Simulation summary

Crystal	Symmetry	Functional	Remark	Result
YCu₄Al₈	I4/mmm, #139	SevenNet-l3i5 (machine-learned potential)	-	volume of the conventional unit cell 398.4 Å³; number of atoms in the cell 26; volume per atom 15.32 Å³
In3P2As	I-4m2	PBE	-	volume of the conventional unit cell 327.3 Å³; number of formula units Z 2; volume per atom 27.27 Å³
CdPd₅As	P4/mmm, #123	HSEsol	-	volume of the conventional unit cell 109.0 Å³; number of formula units Z 1
Sb₃Ga₂PAs₄	R3m, #160	PBE+D3(BJ)	doubtful: the cells may differ in a second way, such as a distortion that only some of them made, so their differences needn't come from the stated change	volume of the conventional unit cell (hexagonal axes) 721.4 Å³; number of formula units Z 3
Ruddlesden-Popper barium orthostannate	-	HSE06	-	volume of the conventional unit cell 228.7 Å³; number of formula units Z 2; volume per atom 16.33 Å³
zinc germanium nitride	R3m, #160	PBEsol	-	volume of the conventional unit cell (hexagonal axes, Z = 3) 138.6 Å³; volume per atom 11.55 Å³
InGaAlP₃	P3m1, #156	PET-OMat-S (machine-learned potential)	-	volume of the conventional unit cell (12 atoms) 271.6 Å³; volume per atom 22.63 Å³
face-centered cubic platinum	-	LDA	-	volume of the conventional unit cell 58.85 Å³; number of atoms in the cell 4
CuAl₇	Pmmm, #47	EAM (force field)	-	volume of the conventional unit cell 128.6 Å³; number of formula units Z 1
huntite-type YGa3B4O12	R32	r²SCAN	-	volume of the conventional unit cell (hexagonal axes, 60 atoms) 580.1 Å³
Zn₄SSeTe₂	Pm, #6	PBEsol	-	volume of the conventional unit cell 194.3 Å³; number of formula units Z 1
RbY₂TlS₄	P6̄m2, #187	LDA	-	volume of the conventional unit cell (Z = 1) 198.3 Å³; volume per atom 24.78 Å³